HoBi2O4Br (P4/mmm), (102) surface, ending in O over O and Bi, from the bulk band edges by hybrid DFT (HSE06) (remark: 4f levels left out) → surface electron affinity 4.00 eV